Simulation summary

| Formula | Symmetry | Case | Theory | Remark | Result |
|---|---|---|---|---|---|
| HfRu₅Al₄ | P4/mmm | - | DFT (r2SCAN) | - | color coordinate L* 67; CIELAB red-green coordinate a* -3; CIELAB yellow-blue coordinate b* -5; chroma (C*_ab) 6 |
| vanadomalayaite (CaVSiO₅) | - | - | r2SCAN+U | - | mean V spin magnetic moment including the spin polarization it induces 1 μB |
| Ta₆Al₇ | R3̄m | Hᵢ | DFT (r2SCAN) | - | binding energy (BE) of one additional H atom 0.04 eV; excess volume of the cell with one added H atom over the pristine cell 2.7 Å³; change in total magnetic moment of the cell on adding one H atom 0.00 μB |
| Pd₇GeAs₂ | I4/mmm | - | DFT (r2SCAN) | - | As quadrupolar coupling constant C_Q (absolute value) 25.5 MHz; highest pure quadrupole resonance frequency of arsenic 12.7 MHz |
| MgCu2SiS4 | Pmn21 | +1% biaxial strain in the (001) plane | DFT-PBEsol | - | hole conductivity effective mass (directional harmonic mean) 0.751 m0; E_strain 1.516 meV per atom; average in-plane stress (tensile positive) 1.415 GPa |
| wurtzite gallium arsenide | - | - | DFT (r2SCAN) | signs depend on the cell's orientation | optical-phonon contribution to the Pockels tensor element r33 0.96 pm/V; optical-phonon contribution to the Pockels tensor element r51 -0.27 pm/V; optical-phonon contribution to the Pockels tensor element r13 -0.33 pm/V |
| ordered ZnTe₀.₅Se₀.₅ | R3m | - | r2SCAN+rVV10 and r2SCAN | - | maximum longitudinal piezoelectric stress coefficient 0.07 C/m²; piezoelectric coefficient d_33 maximized over crystal orientation 0.8 pC/N; max. shear d coefficient 1.4 pC/N; absolute value of the hydrostatic piezoelectric charge coefficient 0.7 pC/N; effective g_33 along the optimum direction 8.9 mV m/N; (k_t²)_max 0.0 % |
| Cu₂HgSiSe₃S | Cm | N(S), at the chemical potential limit most favorable to the defect | r2SCAN with HSE06 band edges | - | formation energy in the 0 charge state with the Fermi level at the valence band maximum 3.29 eV; formation energy in the -1 charge state with the Fermi level at the valence band maximum 3.34 eV |
| Y₄Rh₃Zn | P4/mmm | - | DFT (r2SCAN) | - | DOS at the Fermi level 0.58 per eV per atom |
| ScGa₁₅S₁₆ | P3m1 | - | HSE06+D3 | - | enthalpy of formation -0.79 eV atom⁻¹ |
| AgC₂N₂H₄S | P1̄ | - | hybrid DFT (HSE06) | - | computed min. direct gap 4.42 eV; computed energy gap including spin-orbit interaction 4.31 eV |
| ordered MgBe₂S₁.₅Se₁.₅ | P3m1 | - | DFT-PBEsol | - | softest optical mode frequency at q = 0 (negative if unstable) 33.21 1/cm |
| Rb2GeF2Cl4 | C2/m | - | AM05 | - | softest optical mode frequency at q = 0 (negative if unstable) -38.32 1/cm |
| BiFeO4 | I41md | - | DFT (r2SCAN) | - | absolute value of the spin moment μ_S at the Fe site (SOC included) 3.84 μB |
| SnGe₂Se₃ | P3m1 | - | r2SCAN+rVV10 | - | electron DOS effective mass 0.88 m0; effective density of states in the conduction band at 300 K 2.1e+19 per cm³; energy distance from the lowest conduction band to the next 0.78 eV; hole effective mass m_p* 0.26 m0; density-of-states mass m_d* for holes 1.2 m0; 300 K effective density of valence-band states N_V 3.3e+19 per cm³ |
| Sc₂MnRh₉ | P4/mmm | - | DFT (r2SCAN) | - | largest local spin moment inside an integration sphere 3.77 μB |